Computed values

At the r2SCAN level, tetragonal PtPd2Cr [P4/mmm] shows an energy above hull of 12 meV/atom, a cohesive energy of 4.57 eV/atom, a states at Fermi level of 1.22 per eV per atom, an unenhanced Sommerfeld coefficient of 11.48 mJ/(mol K²), a density of 12.91 g/cm³ and a formation energy with spin-orbit coupling of -0.224 eV/atom.